CuCoSnS₄ (space group Imma, No. 74), mobile electrons
functional: r²SCAN + spin-orbit coupling
remark: The undoped crystal's own electrons and holes change the coefficient by 10 μV/K or more up to 10¹⁹ per cm³ at 600 K and up to 10²⁰ at 900 K, and the second set's often at heavier doping and lower temperature too. Those values hang on the gap, and on giving electrons and holes the same relaxation time. r2SCAN usually makes a gap too narrow
maximum PF/τ at 300 K: 17 ×10¹⁰ W/(m K² s)
maximum PF/τ at 600 K: 46 ×10¹⁰ W/(m K² s)
maximum PF/τ at 900 K: 70 ×10¹⁰ W/(m K² s)

C₈H₁₆Au₂N₈Ni (space group C2/m, No. 12)
functional: r²SCAN+rVV10
effective electron mass at 2° to the c direction: 0.18 m₀
m_e* along b: 1.9 m₀
m_e* at 2° from the (100) plane normal: 3.0 m₀

CoTi4(PO4)6 (space group R-3), at 600 K
functional: r²SCAN+U
median mean free path of heat carriers: 4.1 nm
median heat-carrier speed: 3.1 km s⁻¹
median relaxation time τ of the heat carriers: 1.2 ps

Fe2CoSi (space group Immm)
functional: DFT-r2SCAN
E_f: -0.25 eV atom⁻¹

AlSiO₃(OH) phase Egg
functional: r²SCAN shifted to the HSE06 gap
direct absorption edge (α = 1 μm⁻¹): 8.31 eV
theoretical absorption threshold measured from the band-gap energy: 0.30 eV
direct absorption edge (α = 10 μm⁻¹): 9.34 eV
linear absorption coefficient (direct transitions, 589 nm): 0.00 per μm
photovoltaic efficiency limit of a 0.5 μm film from direct optical transitions: 0.0 %

CaPt₂GaGe (space group P4/nmm, No. 129)
functional: DFT-r2SCAN
size of the Ga NMR quadrupolar coupling C_Q: 13.4 MHz
highest zero-field quadrupole resonance frequency of the Ga nuclei: 6.72 MHz
zz component of the Ge electric-field-gradient tensor in its principal axis system: -4.05 ×10²¹ V/m²
(V_xx − V_yy)/V_zz at the Ge site: 0.00
size of the Ge NMR quadrupolar coupling C_Q: 19.2 MHz
highest zero-field quadrupole resonance frequency of the Ge nuclei: 3.20 MHz

Cs₂Ni(NO₃)₄ (space group P1̄, No. 2), (010)-oriented surface, terminated by a half layer of O, with a half layer of O, a half layer of O, N, a half layer of O and N beneath
functional: r²SCAN+U
height of occupied surface states above the valence-band maximum (VBM): 1.02 eV
depth of empty surface states below the conduction band minimum: 0.69 eV
average surface stress (f_xx + f_yy)/2 (positive in tension): -0.2 N/m

Ir₂Si/Si (100), with segregated In
functional: DFT-r2SCAN
interfacial energy σ: 0.07 J m-2

beta-AgI (space group P63mc)
functional: DFT-HSE06
theoretical lowest direct bandgap: 2.53 eV
expt.: band gap = 2.8 eV (wurtzite, 300 K)

cubic C (110) deposited on cubic LiZnN (110)
functional: r²SCAN+rVV10 with HSE06 band edges
VBO (C relative to LiZnN): 1.00 eV
CBO (C relative to LiZnN): 4.41 eV

Au₆Ga₂Sn (space group C2/m, No. 12)
functional: DFT-r2SCAN
D(E_F) with spin-orbit interaction: 0.32 per eV per atom

Bi₂Sb₂Te₃Se₃ (space group R3m, No. 160), mobile electrons
functional: HSE06 + spin-orbit coupling
Seebeck coefficient at 300 K and a carrier concentration of 1e+18 cm⁻³: -95 uV/K
Seebeck coefficient at 300 K and a carrier concentration of 1e+19 cm⁻³: -113 uV/K
Seebeck coefficient at 300 K and a carrier concentration of 1e+20 cm⁻³: -40 uV/K

BiP₂O₆ (space group Cmcm, No. 63)
functional: DFT-r2SCAN
D(E_F) with spin-orbit interaction: 0.05 per eV per atom

Sr₄SbAsO (space group I4mm, No. 107), lithium atom occupying a strontium lattice site, 4b (0, 0.5, 0.16)
functional: r²SCAN+rVV10 with HSE06 band edges
remark: further charges may be stable
E(0/-1) - E_VBM: 0.15 eV
E_CBM - E(0/-1): 1.59 eV

CaPdGa₂Ge (space group Imm2, No. 44)
functional: DFT-r2SCAN
reflectance trough wavelength: 720 nm
reflectance at the dip: 46 %

Cu₂C₃N₃H₃I₂ (space group Cmc2₁, No. 36)
functional: DFT-r2SCAN
zz component of the Cu electric-field-gradient tensor in its principal axis system: -3.81 ×10²¹ V/m²
(V_xx − V_yy)/V_zz at the Cu site: 0.83
size of the Cu NMR quadrupolar coupling C_Q: 20.3 MHz
highest zero-field quadrupole resonance frequency of the Cu nuclei: 11.2 MHz
zz component of the I electric-field-gradient tensor in its principal axis system: -17.9 ×10²¹ V/m²
(V_xx − V_yy)/V_zz at the I site: 0.05